DFT results

[hybrid DFT (HSE06)] M-type LuTaO4 in C2/c, Zr on Lu's site: donor level (1+/0) above E_v = 5.04 eV, donor level (1+/0) below E_c = 0.68 eV, acceptor level (0/1−) above E_v = 5.38 eV
[r2SCAN+rVV10 with HSE06 band edges] BaGe₂As₂ in P4₂mc, no. 105, S_As defect: donor level (1+/0) above E_v = 0.69 eV, donor level (1+/0) below E_c = 0.01 eV
[r2SCAN+rVV10 with HSE06 band edges] CdIn₂GeAs₄ in I-42m, no. 121, V_Cd defect (remark: further charges may be stable): acceptor level (0/1−) above E_v = 0.02 eV, acceptor level (0/1−) below E_c = 0.45 eV, double acceptor level (1−/2−) above E_v = 0.08 eV, double acceptor level (1−/2−) below E_c = 0.38 eV
[hybrid DFT (HSE06)] a-O₆₆.₆₇Hf₁₆.₆₇Si₁₆.₆₇, Ptᵢ defect, site-averaged (remark: this method failed its lab check; a learned potential made the glass): acceptor level (0/1−) above E_v = 4.56 eV, acceptor level (0/1−) below E_c = 1.38 eV, transition level (2+/0) above E_v = 2.46 eV, transition level (2+/0) below E_c = 3.48 eV
[r2SCAN with HSE06 band edges] tetragonal LiBO₂, Gd_Li defect (remark: 4f levels left out): triple acceptor level (2−/3−) above E_v = 8.63 eV, triple acceptor level (2−/3−) below E_c = 0.59 eV, transition level (3−/4−) above E_v = 9.06 eV, transition level (3−/4−) below E_c = 0.15 eV
[r2SCAN+rVV10 with HSE06 band edges] Ba₃In₂P₄ in C2/c, no. 15, In_P defect, 8f site at (0.12, 0.33, 0.03) (remark: further charges may be stable): acceptor level (0/1−) above E_v = 0.79 eV, acceptor level (0/1−) below E_c = 1.03 eV, double acceptor level (1−/2−) above E_v = 1.57 eV, double acceptor level (1−/2−) below E_c = 0.25 eV
[hybrid DFT (HSE06)] RbZn₂(HPO₄)(PO₄) in P-1, no. 2, C_O defect, atomic position 2i: 0.43, 0.7, 0.55: double acceptor level (1−/2−) above E_v = 4.71 eV, double acceptor level (1−/2−) below E_c = 1.25 eV
[DD-RSH-CAM] YAl₇N₈ in Cm, no. 8, V_N defect, position 2a, x/a = 0.7, y/b = 0, z/c = 0.01 (remark: further charges may be stable): triple donor level (3+/2+) above E_v = 1.83 eV, triple donor level (3+/2+) below E_c = 3.40 eV, double donor level (2+/1+) above E_v = 1.98 eV, double donor level (2+/1+) below E_c = 3.24 eV, donor level (1+/0) above E_v = 4.56 eV, donor level (1+/0) below E_c = 0.67 eV
[hybrid DFT (HSE06)] Ag2CdO4 in I41/a, interstitial H (remark: further charges may be stable): donor level (1+/0) above E_v = 1.67 eV, donor level (1+/0) below E_c = 0.48 eV
[hybrid DFT (HSE06)] CaIn₂S₄ in Cccm, no. 66, V_S defect, 8k site at (0.25, 0.25, 0.18) (remark: further charges may be stable): transition level (2+/0) above E_v = 1.40 eV, transition level (2+/0) below E_c = 1.71 eV, transition level (0/2−) above E_v = 2.53 eV, transition level (0/2−) below E_c = 0.58 eV
[r2SCAN with HSE06 band edges] Ba₄Ga₂O₇ in P2₁/c, no. 14, V_O defect, crystallographic site 4e, x/a = 0.01, y/b = 0.66, z/c = 0.18 (remark: further charges may be stable): transition level (2+/0) above E_v = 3.11 eV, transition level (2+/0) below E_c = 1.93 eV
[r2SCAN with HSE06 band edges] hexagonal delafossite YCuO₂, Oᵢ defect (remark: further charges may be stable): acceptor level (0/1−) above E_v = 1.77 eV, acceptor level (0/1−) below E_c = 2.18 eV, double acceptor level (1−/2−) above E_v = 2.45 eV, double acceptor level (1−/2−) below E_c = 1.50 eV